First-principles data

Within DFT-r2SCAN, Lu4Zr3O12 (lutetium zirconium oxide) [P1] is found to have a binding energy Eb of the Frohlich hole polaron of 567 meV and an electron polaron binding energy (Fröhlich model) of 417 meV.

Within DFT-r2SCAN, Ga7BN8 [Cm] is found to have a binding energy Eb of the Frohlich hole polaron of 119 meV and an electron polaron binding energy (Fröhlich model) of 47 meV.

cubic perovskite RbMgF3 was studied in DFT-r2SCAN, where its binding energy Eb of the Frohlich hole polaron equals 529 meV and its electron polaron binding energy (Fröhlich model) equals 174 meV.

Within DFT-r2SCAN, Sc2WO6 (scandium tungsten oxide) [P42/mnm] is found to have a binding energy Eb of the Frohlich hole polaron of 262 meV and an electron polaron binding energy (Fröhlich model) of 283 meV.